Calculated properties

We ran DFT (r2SCAN) on Cu2SiTe2Se in Cmc21 and found that its average net Bader charge per Cu atom is 0.27 e, its average net Bader charge per Si atom is 1.13 e, its average net Bader charge per Te atom is -0.40 e and its average net Bader charge per Se atom is -0.87 e.

We ran r²SCAN+rVV10 on AgVO3·H2O in Pnma and found that its E_above_hull is 57 meV per atom, its atomisation energy per atom is 4.54 eV per atom and its theoretical density is 4.01 g/cc.

We ran r²SCAN+rVV10 with HSE06 band edges on the H_i defect in monoclinic GeS (germanium monosulfide) in P2_1/m (remark: The perfect crystal gains by a distortion that a defect or a carrier set off in another calculation, so it is probably unstable at 0 K, and these numbers are for the undistorted form) and found that its (+/0) CTL above the VBM is 0.37 eV and its (+/0) CTL below the CBM is 0.10 eV.

We ran hybrid DFT (HSE06) on Sc4Ti3O12 in P-1 and found that its computed band gap is 4.5 eV.

When a (20-1)-oriented surface of monoclinic Bi2Ba2O2Se3 in C2/m (outermost layer Se, subsurface Bi, from the bulk band edges) is calculated with hybrid DFT (HSE06), the CBM depth below vacuum is 3.3 eV.

We ran DFT (r2SCAN) on trigonal Al2Nb3TiC2 in P3m1 and found that its phonon-limited resistivity at 300 K along the most conductive direction (r2SCAN, with any spin-orbit correction) is 18.39 uOhm cm.

We ran vdW-DF-cx on Ta3Pd in Cmmm and found that its near-Fermi-level density of states (DOS, window half-width ≈ 0.2 eV) is 0.944 states/eV per atom and its mean Fermi speed is 4.194 10⁵ m/s.

When hexagonal SnPt2Y in P6_3/mmc is calculated with DFT (r2SCAN), the λ_e-ph is 0.32, the percentage of the electron-phonon coupling constant λ from the three lowest branches is 14 %, the superconducting critical temperature T_c is 0.00 K, the T_c^aniso is 0.00 K, the renormalized Sommerfeld coefficient γ_0(1 + λ_ep) is 5.3 mJ/(K² mol of formula units) and the electronic density of states N(E_F) for both spin directions is 0.43 per eV per atom.

We ran DFT (r2SCAN) on hexagonal Al3RhNi2Hf3 in P-62m and found that its Hf 5d electron count per atom (filled states) is 3.0, its band center ε_5d − E_F of occupied Hf states is -2.47 eV, its Ni 3d electron count per atom (filled states) is 8.8, its band center ε_3d − E_F of occupied Ni states is -2.41 eV, its Rh 4d electron count per atom (filled states) is 8.5 and its band center ε_4d − E_F of occupied Rh states is -3.19 eV.

When n-type carriers in rhombohedral NdTlS2 in R-3m is calculated with hybrid DFT (HSE06), the thermoelectric power at 900 K and a carrier density of 1e+18 cm⁻³ is -757 μV K⁻¹, the thermoelectric power at 900 K and a carrier density of 1e+19 cm⁻³ is -559 μV K⁻¹, the thermoelectric power at 900 K and a carrier density of 1e+20 cm⁻³ is -361 μV K⁻¹ and the thermoelectric power at 900 K and a carrier density of 1e+21 cm⁻³ is -170 μV K⁻¹.

We ran r²SCAN+U+rVV10 on VOCl in Pmmn and found that its E_exf is 14.7 meV/Å^2.

We ran r²SCAN+rVV10 with HSE06 band edges on interstitial Te in Cu3TaTe4 in P-43m (remark: further charges may be stable) and found that its (+/0) CTL above the VBM is 0.65 eV and its (+/0) CTL below the CBM is 1.07 eV.

When hexagonal Al3Hf5C in P6_3/mcm is calculated with DFT (r2SCAN), the ε_1 at 633 nm is -2.1 and the ε_2 at 633 nm is 19.

We ran r²SCAN shifted to the HSE06 gap on trigonal InCu2LaO4 in P-3m1 and found that its computed offset of the absorption onset above the band gap is 0.77 eV, its energy at which direct absorption first reaches 10 per micrometre is 4.65 eV, its α at 589 nm (direct transitions only) is 0.00 per μm and its ideal solar cell efficiency for a 0.5 μm thick absorber with direct absorption only is 8.5 %.

We ran hybrid DFT (HSE06) on monoclinic Ti3La3O8Se2 in P2_1/m and found that its magnitude of the largest Ti magnetic moment within atomic spheres is 0.65 μ_B.

We ran HSEsol on CsK2P in Fm-3m and found that its computed band gap is 1.8 eV.

When Mg3Ga11 in Immm is calculated with DFT (r2SCAN), the g(E_F) is 0.33 per eV per atom.

When monoclinic Zn5CdSSe5 in Cm is calculated with DFT-PBEsol, the frequency of the lowest Γ-point optical mode (negative values denote imaginary frequencies) is 38.02 cm-1.

We ran r²SCAN with spin–orbit coupling on Li13P4N10Br3 in Fm-3m and found that its energy separation of the spin-split valence bands is 0.00 meV, its k-linear spin-splitting coefficient of the valence band is 0.00 eV Å, its magnitude of the conduction-band spin splitting is 0.00 meV and its k-linear conduction-band spin-splitting coefficient is 0.00 eV Å.

We ran r²SCAN+rVV10 on trigonal Ba6N3ClF2 in P-3m1 and found that its main component V_zz of the EFG tensor at Cl is 1.52 ×10²¹ V/m², its EFG asymmetry (Cl) is 0.00, its absolute value of the nuclear quadrupole coupling constant of chlorine is 3.00 MHz, its maximum chlorine nuclear quadrupole resonance (NQR) frequency is 1.50 MHz, its main component V_zz of the EFG tensor at F is -0.49 ×10²¹ V/m² and its EFG asymmetry (F) is 0.00.

We ran DFT (r2SCAN) on trigonal Cr2N (dichromium nitride) in P-31m and found that its main component V_zz of the EFG tensor at Cr is 2.44 ×10²¹ V/m², its EFG asymmetry (Cr) is 0.27, its absolute value of the nuclear quadrupole coupling constant of chromium is 8.85 MHz and its maximum chromium nuclear quadrupole resonance (NQR) frequency is 4.48 MHz.

We ran r²SCAN+rVV10 on tetragonal Ag2BaKTe4 in I4mm and found that its main component V_zz of the EFG tensor at Ba is 2.27 ×10²¹ V/m², its EFG asymmetry (Ba) is 0.00, its absolute value of the nuclear quadrupole coupling constant of barium is 12.9 MHz and its maximum barium nuclear quadrupole resonance (NQR) frequency is 6.46 MHz.

When the orthorhombic Sr2Nb2O7(010)/rhombohedral RbNdO2(10-14) heterojunction is calculated with r²SCAN+rVV10 with HSE06 band edges (remark: 4f levels left out), the hole barrier from the film into the substrate is -1.62 eV and the electron barrier from the substrate into the film is -2.36 eV.

We ran r²SCAN+rVV10 on triclinic C12H8Ag3N3O7 in P-1 and found that its mean atomic volume is 11 Å^3/atom.